| compound | functional | magnetic moment [μB per formula unit] |
|---|---|---|
| L12 Co3Pt | r²SCAN | 6.38 |